crystal & space group & method & linear specific heat coefficient γ [mJ/(mol K²)] \\
\hline
NdCuCoP2 & I-4m2, no. 119 & PBEsol+DMFT & 5.355 \\
Ti3ZnGa3Ge2 & P-62m & PBEsol+DMFT & 14.616 \\